First-principles data

GLLB-SC predicts that ZrPtGe (F-43m) has a hole effective mass (harmonic mean over directions) of 0.355 m0.

r2SCAN meta-GGA gives ordered Mg₀.₃₇₅Hg₀.₆₂₅S (R3m) (at 3 GPa) a hole effective mass (harmonic mean over directions) of 0.317 m0.

r2SCAN+D3(BJ) gives AuAlS2 (Pccm) a hole effective mass (harmonic mean over directions) of 0.313 m0 and a total energy with respect to the R-3m structure of 65.47 meV/atom.

N12 gives C7H7NO3Te (P-1) (remark: doubtful) a hole effective mass (harmonic mean over directions) of 1.905 m0.

SCAN gives Ag2SiSe3 (Cmc21) a hole effective mass (harmonic mean over directions) of 0.871 m0.

DFT (PBEsol) predicts that ordered Ga₀.₆Al₀.₄As₀.₂Sb₀.₈ (Imm2) (remark: doubtful: the gap is so narrow that the bands may be inverted) has a hole effective mass (harmonic mean over directions) of 0.069 m0.

AK13 gives BePbZn2S4 (I-42m) a hole effective mass (harmonic mean over directions) of 0.668 m0.

r2SCAN+D3(BJ) predicts that Ag6TaNbS8 (P-4m2) has a hole effective mass (harmonic mean over directions) of 0.751 m0.

r2SCAN meta-GGA predicts that Br₆InLiNa₂ (R3) (remark: doubtful) has a hole effective mass (harmonic mean over directions) of 1.728 m0.

rev-vdW-DF2 predicts that ordered Cd₀.₂₅Hg₀.₂₅Zn₀.₅S (R3m) has a hole effective mass (harmonic mean over directions) of 0.279 m0.

r2SCAN meta-GGA gives As₂B₂BaO₇ (R32) a hole effective mass (harmonic mean over directions) of 1.433 m0, a Hill shear modulus of 48.28 GPa, a Hill Young's modulus E_H of 123.8 GPa, a c11 of 234.3 GPa and a c12 of 67.19 GPa.

DFT-LDA predicts that AlNaS₂ (C2) has a hole effective mass (harmonic mean over directions) of 1.685 m0.

r2SCAN meta-GGA gives Al₅As₅GaN (P3m1) a hole effective mass (harmonic mean over directions) of 0.231 m0.

DFT (PBEsol) gives BiCsS₂ (R3m) a hole effective mass (harmonic mean over directions) of 1.397 m0, a Hill shear modulus of 20.80 GPa, a Hill Young's modulus E_H of 53.23 GPa, a c11 of 65.36 GPa and a c12 of 25.94 GPa.

r2SCAN meta-GGA gives CuHfLiS₄Zn (P222) (+1% uniaxial strain along [010]) a hole effective mass (harmonic mean over directions) of 1.433 m0, a strain energy of 0.156 meV/atom and a longitudinal stress in uniaxial tension (+) or compression (−) of 0.336 GPa.

DFT-LDA gives Sc₂Se₂Te (Immm) (remark: doubtful: the gap is so narrow that the bands may be inverted) a hole effective mass (harmonic mean over directions) of 0.195 m0.

r2SCAN meta-GGA gives ScAl3N4 (R3m) (-2.25% biaxial strain in the (11-20) plane, other dimensions held) (remark: doubtful) a hole effective mass (harmonic mean over directions) of 1.082 m0.

HLE17 predicts that CdSe₃SnZn (Imm2) (remark: doubtful) has a hole effective mass (harmonic mean over directions) of 1.178 m0.

WC gives orthorhombic perovskite BaO₃Ti (+5.4% shear strain between [001] and [010]) (remark: doubtful) a hole effective mass (harmonic mean over directions) of 1.188 m0.

rMS-RPBEl predicts that Cs₃FO₄Te (P-43m) (remark: doubtful) has a hole effective mass (harmonic mean over directions) of 3.921 m0.

rSCAN gives AgCsPo (P4/nmm) (remark: doubtful) a hole effective mass (harmonic mean over directions) of 0.472 m0.

r2SCAN meta-GGA predicts that Sr2AgCuS4 (C2/m) (remark: doubtful: the gap is so narrow that the bands may be inverted) has a hole effective mass (harmonic mean over directions) of 0.786 m0.

r2SCAN meta-GGA gives AsCdK₄P (R3m) a hole effective mass (harmonic mean over directions) of 2.157 m0.

rSCAN gives Al4PAs3 (Amm2) a hole effective mass (harmonic mean over directions) of 0.283 m0.

DFT (PBEsol) gives Ga₄MgO₁₀Pb₃ (P1) (remark: doubtful) a hole effective mass (harmonic mean over directions) of 2.184 m0.

PBEsol+D3 predicts that Br₄KSb (C2/m) has a hole effective mass (harmonic mean over directions) of 0.715 m0, a Hill shear modulus of 9.50 GPa, a Hill Young's modulus E_H of 25.12 GPa and a Poisson's ratio (Voigt–Reuss–Hill average) of 0.322.

vdW-DF-cx predicts that ordered AlAs₀.₂₅Sb₀.₇₅ (P3m1) has a hole effective mass (harmonic mean over directions) of 0.217 m0.

mBJ gives Tl2PbF2I4 (I4/mmm) (remark: doubtful) a hole effective mass (harmonic mean over directions) of 1.121 m0.

r2SCAN meta-GGA predicts that Lu3CuO6 (P-1) (+3% uniaxial strain along [010], other dimensions held) (remark: doubtful) has a hole effective mass (harmonic mean over directions) of 1.363 m0.

DFT (PBEsol) predicts that Cd₃MgTe₇Zn₃ (R3m) has a hole effective mass (harmonic mean over directions) of 0.203 m0, a Hill shear modulus of 16.56 GPa, a Hill Young's modulus E_H of 44.06 GPa, a c11 of 68.01 GPa and a c12 of 30.78 GPa.

PBEsol+D3 gives C₁₂H₁₄N₄O₆Cd (P-1) (remark: doubtful) a hole effective mass (harmonic mean over directions) of 2.951 m0.

rev-vdW-DF2 predicts that Br₆SrTi (R-3m) has a hole effective mass (harmonic mean over directions) of 2.350 m0, a c11 of 8.30 GPa, a c12 of 4.27 GPa, a c13 of 12.23 GPa and a c33 of 53.92 GPa.